DFT results

[r2SCAN+rVV10 shifted to the HSE06 gap] Rb2OsO2Cl4 in I4/mmm: onset of direct absorption at 1 per μm = 4.54 eV, calculated onset above band gap = 1.33 eV, onset of direct absorption at 10 per μm = 4.67 eV, direct absorption at 589 nm = 0.00 per μm, efficiency of an ideal solar cell 0.5 μm thick by direct absorption = 0.3 %
[r2SCAN+D3(BJ)-ATM] Ta2WVS8 in Pmm2 (remark: doubtful: it includes the strain energy of another functional's geometry): formation energy = -1.17 eV per atom
[r²SCAN] HfTi2Fe9 in R-3m: bulk modulus = 158 GPa
[r²SCAN] Sc5TiGa6 in C2/m: net magnetic moment = 0.00 μB per atom